compound	symmetry	theory	remark	result
Tl3Cd2NiF9	P-3m1	r²SCAN+U	-	cell volume (15 atoms) 237.3 Å³; volume per atom 15.82 Å³
WRe3N4Cl8	C2	r²SCAN+U+rVV10	-	unit cell volume 623.7 Å³; number of atoms in the cell 32
ScGaO3	C2/m	DFT-PBEsol	-	unit cell volume (20 atoms) 235.1 Å³; volume per atom 11.76 Å³
Ca2MgF6	P-3m1	PET-MAD-S 1.6 (machine-learned potential)	-	volume of the unit cell 110.7 Å³; number of formula units Z 1; volume per atom 12.30 Å³
Mg3PdCu2In3	P-62m	DFT-r2SCAN	-	conventional cell volume 163.6 Å³; number of formula units Z 1
Tl2MnSnTe4	I-42m	DFT-r2SCAN	-	unit cell volume (Z = 2) 533.9 Å³
LaPtInO6	P312	MACE-MPA-0 (machine-learned potential)	-	unit cell volume 132.5 Å³; number of formula units Z 1
CsBiS2	R3m	optB88-vdW	-	volume of the conventional unit cell (hexagonal axes) 373.8 Å³; number of atoms in the cell 12; volume per atom 31.15 Å³
CsCu2TcCl8	C2/m	r²SCAN+U+rVV10	-	unit-cell volume 617.0 Å³; number of formula units Z 2
Ba2SrInO	P4/mmm	DFT-r2SCAN	-	volume of the unit cell (5 atoms) 158.5 Å³
Y2ScInAl8N12	Cm	DFT-PBEsol	-	volume of the unit cell (48 atoms) 577.4 Å³
L12 CrPt3	Pm-3m	MACE-MPA-0 (machine-learned potential)	-	unit cell volume 60.33 Å³; number of atoms in the cell 4
Ir3Fe3Pd	Cmcm	DFT-r2SCAN	-	unit cell volume (28 atoms) 381.4 Å³; volume per atom 13.62 Å³
LiMnAs	P4/nmm	r²SCAN+rVV10	-	conventional cell volume 102.6 Å³; number of formula units Z 2; volume per atom 17.10 Å³
Ta3Sb	Pm-3n	LAK	-	conventional cell volume 152.0 Å³; number of atoms in the cell 8
LuScTe2	P-3m1	DFT-r2SCAN	-	unit cell volume (Z = 4) 423.2 Å³
Ni3Zn	I4/mmm	optB86b-vdW	-	cell volume V (8 atoms) 89.33 Å³
IrPtNi2Si2	P4mm	DFT-r2SCAN	-	conventional cell volume 74.45 Å³; number of atoms in the cell 6
V4TiC5	R-3m	PET-OMAD-S (machine-learned potential)	-	cell volume V (hexagonal axes, 30 atoms) 267.8 Å³
Zr6Sb2Se	P-62m	DFT-r2SCAN	-	unit-cell volume 194.8 Å³; number of formula units Z 1
MnCo2AgN	P4/mmm	DFT (LDA)	doubtful	unit-cell volume 52.39 Å³; number of atoms in the cell 5
TaNbWC3	P-6	PET-OMat-S (machine-learned potential)	-	unit cell volume 71.46 Å³; number of atoms in the cell 6; volume per atom 11.91 Å³
SbAlPAs	Cc	MACE-MPA-0 (machine-learned potential)	-	unit cell volume 380.0 Å³; number of atoms in the cell 16
Ta2WAu3	P4/mmm	DFT-r2SCAN	-	unit-cell volume (6 atoms) 103.3 Å³
YBiTe3	R3m	r²SCAN+rVV10	-	conventional cell volume (hexagonal axes, 15 atoms) 517.6 Å³
CsPt3In5Ga	Pmmn	r²SCAN+rVV10	-	unit cell volume (20 atoms) 498.4 Å³; volume per atom 24.92 Å³
β-brass (CuZn)	-	MACE-MPA-0 (machine-learned potential)	-	unit cell volume 26.02 Å³; number of atoms in the cell 2; volume per atom 13.01 Å³
Co7Ir	P-6m2	DFT-r2SCAN	-	cell volume V (8 atoms) 89.91 Å³
TiAl2NbCo8	R3m	MACE-MPA-0 (machine-learned potential)	-	unit cell volume (hexagonal axes) 443.5 Å³; number of formula units Z 3
InHf2NbO8	P1	r²SCANh	-	unit cell volume 137.0 Å³; number of atoms in the cell 12
Ta2N2PCl	Pc	PET-MAD-S 1.6 (machine-learned potential)	-	unit cell volume 171.2 Å³; number of atoms in the cell 12; volume per atom 14.27 Å³
C3H5As3O8	Cmc21	rVV10	-	volume of the conventional unit cell 874.0 Å³; number of atoms in the cell 76; volume per atom 11.50 Å³